{"compound": "β-trisilicon tetranitride", "space_group": "P6₃/m", "system": "point defect C_N", "method": "r²SCAN, against HSE06's band edges", "donor level below the CBM [eV]": 4.83, "distance of the deepest charge transition level from the closer band edge [eV]": 2.64, "acceptor charge transition level referenced to the VBM [eV]": 2.64, "classical capture barrier [eV]": 1.65, "acceptor-related photoluminescence band maximum ħω_max [eV]": 2.32}
{"compound": "zinc carbodiimide (ZnCN₂)", "space_group": "I4̄2d", "system": "point defect Liᵢ", "method": "r²SCAN, against HSE06's band edges", "donor level below the CBM [eV]": 1.18, "distance of the deepest charge transition level from the closer band edge [eV]": 1.18}
{"compound": "Ruddlesden-Popper Ba₂O₄Zr", "space_group": "I4/mmm", "system": "point defect Niᵢ", "method": "r²SCAN, against HSE06's band edges", "donor level below the CBM [eV]": 1.35, "distance of the deepest charge transition level from the closer band edge [eV]": 1.80}
{"compound": "Bi₃SbTe₆", "space_group": "P2₁/m", "system": "point defect Cᵢ", "method": "r²SCAN+rVV10, against HSE06's band edges", "donor level below the CBM [eV]": 0.41, "distance of the deepest charge transition level from the closer band edge [eV]": 0.44}
{"compound": "bismuth copper selenium oxide (BiCuOSe)", "space_group": "P4/nmm", "system": "point defect Ni_Cu", "method": "r²SCAN, against HSE06's band edges", "donor level below the CBM [eV]": 0.25, "distance of the deepest charge transition level from the closer band edge [eV]": 0.25, "depth of the impurity acceptor level above the top of the valence band [eV]": 0.88}
{"compound": "AsCaRb", "space_group": "P4/nmm", "system": "point defect Ge_As", "method": "r²SCAN+rVV10, against HSE06's band edges", "donor level below the CBM [eV]": 1.51, "acceptor charge transition level referenced to the VBM [eV]": 1.32, "distance of the deepest charge transition level from the closer band edge [eV]": 0.79}